Simulation summary

r2SCAN+rVV10 gives Sr2O(OH)2 (P-3m1) an overall nucleus-to-nucleus thickness of the 2D sheet of 7.30 Å, a layer strain upon isolation from the bulk of 0.4 %, a centre-to-centre layer separation in the crystal of 8.26 Å and a shortest distance between atoms in adjacent layers of 2.34 Å.

r2SCAN meta-GGA gives Cu2HfMg (P4/mmm, No. 123) a density of states at the Fermi energy of 0.46 per eV per atom.

DFT (PBEsol) predicts that ScInRb2S4 (P-3m1, No. 164) has a total (electronic + ionic) dielectric constant of 13.6.

HSE06 hybrid DFT predicts that Ir7Zr (Fm-3m, No. 225) has a calculated bandgap of 0.00 eV.

r2SCAN meta-GGA gives Np3ScNa4S8 (R-3m, No. 166) a calculated bandgap of 0.36 eV.

r2SCAN meta-GGA predicts that rocksalt CdS has an electron effective mass m* of 0.23 m_e. Measurements on CdS (phase not stated) find an electron mass of 0.21 m_e (averaged effective mass).

r2SCAN+U gives Fe2MgPbO6 (R3, No. 146) an electric field gradient V_zz at Pb of 14.2 ×10²¹ V/m², an EFG asymmetry parameter η at the Pb site of 0.00, an electric field gradient V_zz at Mg of 0.60 ×10²¹ V/m², an EFG asymmetry parameter η at the Mg site of 0.00, a Mg quadrupolar coupling constant C_Q (absolute value) of 2.90 MHz and a highest nuclear quadrupole resonance frequency of magnesium of 0.869 MHz.

PET-OMat-S (machine-learned potential) gives TiMo2Ni9 (Fmmm) a K_0 of 211 GPa.

r2SCAN meta-GGA predicts that La2CuAu3Si4 (P-4m2) has a mean imaginary part of the interband dielectric function from 800 to 2500 nm of 27.

r2SCAN meta-GGA gives IrRhScY (F-43m, No. 216) a density of states at the Fermi energy of 0.31 per eV per atom.

r2SCAN meta-GGA predicts that Zn2ScY2 (Immm, No. 71) has a net magnetization of 0.11 T and a spin polarization of the density of states at the Fermi level of 22 %.

rev-vdW-DF2 gives Al2SeSCl2 (Pm, No. 6) an average volume per atom of 24.6 Å3/atom.

the learned potential PET-MAD, at its own relaxed structure and not DFT's predicts that Zn2Au (P6_222, No. 180) has a mean atomic volume of the MLFF-optimized structure of 15.42 Å3/atom, an E_f (MLIP energies, MLIP-relaxed geometries) of -0.181 eV/atom and a ΔE_MLIP vs. competing phases (all phases MLIP-relaxed) of 30 meV atom⁻¹.

r2SCAN with HSE06 band edges gives Cl_O in yavapaiite-type BaGeP2O8 (C2/m, No. 12) (Wyckoff site 4i, x = 0.32, y = 0, z = 0.88) a ZPL energy for hole capture by the -1 charge state of 4.07 eV, a Franck-Condon shift d_FC for capture of a hole by a center of charge -1 of 1.67 eV, a mean phonon energy ħω for hole capture at q = -1 of 64 meV, a lower bound on the Huang–Rhys factor S for hole capture in charge state -1 of 26.3, a ΔE_b (classical, nonradiative hole capture, q = -1) of 0.86 eV and an E_em (radiative h⁺ capture, initial charge -1) of 2.40 eV.

r2SCAN with HSE06 band edges gives Si on Zn's site in Zn2Si2As3P (C2) (in the growth that favours it most) a formation energy with the Fermi level at midgap of 1.52 eV.

r2SCAN meta-GGA predicts that Mn4Mg3S8 (C2/m, No. 12) (remark: has imaginary modes; without LO-TO splitting) has a highest-frequency Γ mode without LO–TO splitting of 332 1/cm.

r2SCAN meta-GGA predicts that a (010) slab of Ir2DyB2 (Fddd, No. 70) (B termination above DyIr2) has a surface energy σ of 1.99 J m-2.

r2SCAN+rVV10 shifted to the HSE06 gap predicts that Zr2Rb3P5S18 (Cc, No. 9) has a refractive index at 589 nm normal to the bc plane of 2.26, a n_b(589 nm) of 2.27 and a refractive index for 589 nm light polarised parallel to the c-axis of 2.42.

r2SCAN+rVV10 gives Tl2PdCl4 (P4/mmm) an energy above the convex hull of 11 meV atom⁻¹, an E_coh of 3.07 eV/atom, a mass density of 5.26 g/cm^3 and a SOC-corrected formation energy of -0.964 eV/atom.

HSE06 hybrid DFT gives CrGeTe3 (R-3, No. 148) a calculated smallest valence-to-conduction band separation at the same k-point of 1.34 eV.

r2SCAN with HSE06 band edges predicts that interstitial Sb in WSb2O6 (P-1) (in the growth that favours it most) (remark: further charges may be stable) has a formation energy at the VBM for charge state +5 of -5.37 eV, a formation energy at the VBM for charge state +4 of -4.45 eV and a formation energy at the VBM for charge state +3 of -3.70 eV.

r2SCAN meta-GGA predicts that W3Y2O12 (I4_1/a, No. 88) has a calculated smallest valence-to-conduction band separation at the same k-point of 4.06 eV.

r2SCAN meta-GGA predicts that W2LaN3 (I-4m2, No. 119) has a formation energy per atom of -0.80 eV/atom.

r2SCAN with HSE06 band edges gives V_O in dolomite CaMgC2O6 an E_ZPL (electron capture, initial charge +1) of 4.50 eV, a Franck–Condon shift for electron capture at charge +1 of 1.94 eV, a mean phonon energy ħω for electron capture at q = +1 of 106 meV, a S (Huang–Rhys, lower bound) for e⁻ capture at q = +1 of 18.4, a classical CC-diagram barrier to nonradiative electron trapping by a defect of charge +1 of 0.84 eV and a free-to-bound emission peak (radiative electron capture, initial q = +1) of 2.56 eV.